Calculated properties

[r²SCAN] AgH3C5O3S (No. 2): elastic modulus c24 = -11.6 GPa, elastic modulus c25 = 2.1 GPa, elastic modulus c26 = 2.4 GPa, elastic modulus c34 = -10.4 GPa, elastic modulus c35 = 14.1 GPa, elastic modulus c36 = 2.6 GPa
[HSEsol] CsIrF6 (cesium iridium fluoride) (No. 166), [0001] axis strained by +1.5%, remaining dimensions unchanged: magnetic moment per atom = 0.25 μ_B/atom